Computed values

| Compound | Symmetry | System | Functional | Remark | Net magnetic moment [μB/atom] |
|---|---|---|---|---|---|
| Sc2Fe3Ge4 | #69 | - | r2SCAN | - | 0.71 |
| ScSbFe2O6 | #146 | - | PBEsol | not the ground state | 0.80 |
| MnN (manganese mononitride) | #139 | +1% isotropic strain within the (001) plane | TM | - | 0.00 |
| Ca3Co2O5 | #164 | - | r2SCAN+U | the magnetic order is undecided | 0.00 |
| La3Ga3Al | #12 | - | r2SCAN | - | 0.13 |
| Ti3S | P42/n | - | r2SCAN | - | 0.00 |
| Mg8Se2S13 | R3 | - | HSE06 | - | 0.00 |
| K4Pa3UO12 | Im-3m | - | r2SCAN | - | 0.05 |
| Mn2InGaO6 | #146 | - | r2SCAN+U | - | 0.80 |
| Ca3Al2Si3S12 | #230 | - | r2SCAN | - | 0.00 |
| SrAs2O6 | #162 | - | r2SCAN | - | 0.00 |
| EuMgCdAs2 | P3m1 | - | r2SCAN | - | 1.40 |
| Co2N (dicobalt nitride) | #60 | - | r2SCAN | - | 0.00 |
| LaScSb | I4/mmm | - | PBEsol | the magnetic order is undecided | 0.14 |
| CoPd2Ag | #187 | - | r2SCAN | - | 0.65 |
| CrNi3Rh12 | #123 | - | r2SCAN | - | 0.35 |
| TlPb2OsO6 | #14 | - | r2SCAN | - | 0.10 |
| Cs3Cu2NpCl9 | #164 | - | r2SCAN+U+rVV10 | - | 0.00 |
| CsAsF6 (caesium hexafluoroarsenate) | #148 | - | r2SCAN | - | 0.00 |
| (11-20) Fe5Ge surface | #164 | 4.0 Å thick film | HSE06 | - | 2.43 |
| CrAu3 | #221 | -2% isotropic strain within the (001) plane | TM | - | 1.12 |
| V8Cr2Ir | #12 | - | r2SCAN | - | 0.00 |
| InSb (indium monoantimonide) | - | - | HSE06+D3 | - | 0.00 |
| CsFeZrSe3 | #11 | - | r2SCAN+rVV10 | - | 0.00 |